HSE run on Ag2HgGeSe2S2 (C2) finished: calculated smallest direct band-gap energy Eg,dir = 1.08 eV, calculated band gap with SOC = 1.04 eV, calculated minimum vertical band gap in the presence of SOC = 1.04 eV
HSE run on RbTlRe2O8 (P-3m1) finished: calculated smallest direct band-gap energy Eg,dir = 4.85 eV, calculated band gap with SOC = 4.68 eV, calculated minimum vertical band gap in the presence of SOC = 4.70 eV
HSE run on Tl3ErSc2Se6 (C2/m) (remark: 4f levels left out) finished: calculated smallest direct band-gap energy Eg,dir = 1.79 eV, calculated band gap with SOC = 1.14 eV, calculated minimum vertical band gap in the presence of SOC = 1.66 eV
HSE run on Cs2TiSe2S (P-1) finished: calculated smallest direct band-gap energy Eg,dir = 2.22 eV, calculated band gap with SOC = 2.20 eV
HSE run on Pb2Tb2O7 (Fd-3m) (remark: 4f levels left out) finished: calculated smallest direct band-gap energy Eg,dir = 2.29 eV, calculated band gap with SOC = 2.25 eV, calculated minimum vertical band gap in the presence of SOC = 2.25 eV
HSE run on FeF3 (Pm-3m) finished: calculated smallest direct band-gap energy Eg,dir = 5.58 eV
HSE run on RbPaVO4 (Imma) finished: calculated smallest direct band-gap energy Eg,dir = 2.69 eV, calculated band gap with SOC = 2.56 eV
HSE run on Co3O3(PO4) (R3m) finished: calculated smallest direct band-gap energy Eg,dir = 2.92 eV
HSE run on Sr5SnSe6 (C2/m) finished: calculated smallest direct band-gap energy Eg,dir = 2.98 eV, calculated band gap with SOC = 2.68 eV, calculated minimum vertical band gap in the presence of SOC = 2.96 eV
HSE run on Cs2VCl6 (I4/mmm) finished: calculated smallest direct band-gap energy Eg,dir = 2.41 eV
HSE06+D3 run on cadmium polonide (F-43m) finished: calculated smallest direct band-gap energy Eg,dir = 0.27 eV, calculated band gap with SOC = 0.00 eV, density = 7.34 g/cc, E_hull (compound itself excluded from the hull) = -139 meV/atom; vs measured: density 7.2 g/cm³ (sphalerite)
r²SCAN run on Bi2Pd2O7 (Fd-3m) finished: calculated smallest direct band-gap energy Eg,dir = 0.66 eV, calculated band gap with SOC = 0.56 eV
HSE06+D3 run on alpha-beryllium dichloride (Ibam) finished: calculated smallest direct band-gap energy Eg,dir = 8.11 eV
HSE run on Li2Ca3Ge2Te4Se2 (R-3m) finished: calculated smallest direct band-gap energy Eg,dir = 2.35 eV, calculated band gap with SOC = 1.98 eV
HSE run on IrSeBr (P3m1) finished: calculated smallest direct band-gap energy Eg,dir = 2.31 eV, calculated band gap with SOC = 1.83 eV, calculated minimum vertical band gap in the presence of SOC = 1.88 eV
HSE run on cobalt ultraphosphate (P21/c) finished: calculated smallest direct band-gap energy Eg,dir = 5.12 eV
HSE run on CsAuTe3 (C2/c) finished: calculated smallest direct band-gap energy Eg,dir = 1.41 eV, calculated band gap with SOC = 1.13 eV, calculated minimum vertical band gap in the presence of SOC = 1.33 eV
HSE run on C8H5Cl2NO (P21/c) finished: calculated smallest direct band-gap energy Eg,dir = 3.44 eV, calculated band gap with SOC = 3.44 eV
B3LYP run on T′-phase neodymium copper oxide, geometry optimized at the r²SCAN+U level (remark: 4f levels left out) finished: calculated smallest direct band-gap energy Eg,dir = 2.72 eV
GGA-PBEsol run on β-bismuth sesquioxide finished: calculated smallest direct band-gap energy Eg,dir = 1.43 eV; vs measured: band gap 2.58 eV (β, tetragonal)
HSE run on NaCuTiSeS2 (Cmcm) finished: calculated smallest direct band-gap energy Eg,dir = 0.18 eV, calculated band gap with SOC = 0.15 eV, calculated minimum vertical band gap in the presence of SOC = 0.15 eV
HSE run on Ba2MgAsP (Cmc21) finished: calculated smallest direct band-gap energy Eg,dir = 1.83 eV, calculated band gap with SOC = 1.57 eV
HSE run on RbRhH4 (P-1) finished: calculated smallest direct band-gap energy Eg,dir = 2.49 eV, calculated band gap with SOC = 2.41 eV
HSE run on LiTl3Co2Cl8 (P-3m1) finished: calculated smallest direct band-gap energy Eg,dir = 4.30 eV, calculated band gap with SOC = 4.18 eV
HSE run on MgTeO4 (P21/c) finished: calculated smallest direct band-gap energy Eg,dir = 3.35 eV
r2SCANh run on Ag2CrO4 (Pnma) finished: calculated smallest direct band-gap energy Eg,dir = 2.45 eV
r2SCAN+rVV10 run on Tl8TeCl6 (R-3) finished: calculated smallest direct band-gap energy Eg,dir = 1.74 eV, calculated band gap with SOC = 1.42 eV
r²SCAN run on BiAu5S4 (P-1) finished: calculated smallest direct band-gap energy Eg,dir = 0.48 eV, calculated band gap with SOC = 0.00 eV
HSE run on Cd5Te4S (I-4) finished: calculated smallest direct band-gap energy Eg,dir = 1.53 eV
HSE run on Tl3La2UTe6 (C2/m) finished: calculated smallest direct band-gap energy Eg,dir = 1.35 eV
HSE run on Bi3InO6 (R-3) finished: calculated smallest direct band-gap energy Eg,dir = 3.42 eV, calculated band gap with SOC = 3.13 eV, calculated minimum vertical band gap in the presence of SOC = 3.13 eV
HSE run on AgScTe2 (P-3m1) finished: calculated smallest direct band-gap energy Eg,dir = 1.66 eV, calculated band gap with SOC = 0.51 eV, calculated minimum vertical band gap in the presence of SOC = 1.34 eV